{"formula": "YPd6Sb", "sg": "P4/mmm", "xc": "PBEsol", "lowest zone-centre optic mode frequency (negative when imaginary) [cm-1]": 66.36, "phonon-induced electrical resistivity parallel to the basal plane at 300 K [μΩ cm]": 31.79, "e-ph resistivity at 300 K (I ∥ c) [μΩ cm]": 42.25, "electron-phonon coupling strength λ": 0.298, "mean free path l_e of conduction electrons at 300 K [nm]": 7.712}
{"formula": "maxwellite-type NaFe(SO4)F", "xc": "r²SCAN+U", "energy above the ground-state hull [meV per atom]": 0.0, "mass density [g cm⁻³]": 3.36}
{"formula": "zircon-type TmPO4", "case": "CB electrons", "xc": "HSE06", "Seebeck coefficient S at T = 900 K and doping concentration 1e+18 cm⁻³ [uV/K]": -744, "Seebeck coefficient S at T = 900 K and doping concentration 1e+19 cm⁻³ [uV/K]": -546, "Seebeck coefficient S at T = 900 K and doping concentration 1e+20 cm⁻³ [uV/K]": -356, "Seebeck coefficient S at T = 900 K and doping concentration 1e+21 cm⁻³ [uV/K]": -193}
{"formula": "Co2P", "sg": "Fm-3m", "xc": "r²SCAN+rVV10", "formation energy [eV/atom]": -0.47, "expt.": "Co2P (anti-PbCl2 type, Pnma): formation enthalpy -179.9 kJ/mol (from red phosphorus)"}
{"formula": "GaVO4", "sg": "Cmcm", "xc": "PBEsol", "average high-frequency dielectric constant": 4.442, "n_∞ (orientational average)": 2.108}
{"formula": "TiTa4W", "sg": "C2/m", "xc": "r2SCAN", "calculated E_g [eV]": 0.00}
{"formula": "LuCo2Ge2", "sg": "I4/mmm", "xc": "r2SCAN", "a-axis lattice constant [Å]": 3.878, "lattice parameter c [Å]": 9.989, "mass density [g cm⁻³]": 9.686, "mean nearest-neighbor separation [Å]": 2.444, "shortest interatomic distance [Å]": 2.301}
{"formula": "AuAgIn", "sg": "P4/nmm", "case": "(001) surface plane, 8.7 Å thin film", "xc": "r2SCAN", "surface energy γ [J/m^2]": 0.85}
{"formula": "YAu2", "sg": "I4/mmm", "case": "(001) surface, 4.5 Å film", "xc": "r2SCAN", "calculated E_g [eV]": 0.00}
{"formula": "Zn2GeSiP4", "sg": "I-4", "case": "temperature: 300, grain: 20, mass of: Si, mass: 70.0", "xc": "Boltzmann equation in r²SCAN, with Si's mass set to 70", "average lattice thermal conductivity at 300 K (BTE, r2SCAN) with the atomic mass of one element changed [W/m-K]": 40.23, "phonon thermal conductivity κ_ph in the highest-κ direction at 300 K, from the Boltzmann equation with r2SCAN and a modified mass for one element [W/m-K]": 40.43, "lowest directional κ_L at 300 K (r2SCAN, phonon BTE, mass of one element altered) [W/m-K]": 39.84, "ratio of maximum to minimum directional lattice thermal conductivity at 300 K from the Boltzmann transport equation with r2SCAN and an altered atomic mass for one element": 1.01, "mean phonon thermal conductivity of the isotopically pure crystal at 300 K from the Boltzmann transport equation in r2SCAN, with the mass of one element altered [W/m-K]": 42.71, "average phonon linewidth-to-frequency ratio at 300 K from the r2SCAN Boltzmann transport equation with the mass of one element modified [%]": 0.80}
{"formula": "Sr8ZnAg", "sg": "Cmmm", "xc": "r2SCAN", "mass density [g cm⁻³]": 3.243, "mean nearest-neighbor separation [Å]": 3.665, "a-axis lattice constant [Å]": 5.719, "b-axis lattice constant [Å]": 27.34, "lattice parameter c [Å]": 5.726, "mean Zn–neighbor distance (8 nearest neighbors) [Å]": 3.412}
{"formula": "RbCeTe4", "sg": "P4/nbm", "xc": "r²SCAN+rVV10", "mean Bader effective charge Q_B of Rb [e]": 0.79, "mean Bader effective charge Q_B of Ce [e]": 1.66, "mean Bader effective charge Q_B of Te [e]": -0.61}